Computed values

## Cd1 Li2 S4 Si1 in Pmn2₁
r²SCAN results
ΔEf: -1.14 eV atom⁻¹

## Au1 Mn1 Ni1 in Imm2
r²SCAN results
ΔEf: -0.17 eV atom⁻¹

## B2 K2 O6 Zr1 in R3̄m
r²SCAN results
ΔEf: -2.88 eV atom⁻¹

## KI in Pm-3m
r2SCAN+rVV10 results
ΔEf: -1.65 eV atom⁻¹
experiment: KI (NaCl type, Fm-3m): formation enthalpy = -78.3 kcal/mol (298 K)

## MgCoC in Cmmm
r²SCAN results
ΔEf: 0.32 eV atom⁻¹

## LaPd2Sn3 in Pbcm
r²SCAN results
ΔEf: -0.74 eV atom⁻¹

## Cu4 Hf1 Zr1 in F4̄3m
MACE-MPA-0 (machine-learned potential) results
ΔEf: -0.07 eV atom⁻¹

## Al4C2SeS in I-4
HSE06 results
ΔEf: -0.59 eV atom⁻¹